Simulation summary

When Hf2In5 (P4/mbm) is calculated with DFT (r2SCAN), the average interband ε₂ between 800 and 2500 nm is 38. We ran DFT (r2SCAN) on Hf6Nb2Mn11 (P-6m2) and found that its shear modulus μ is 76 GPa and its E is 180 GPa.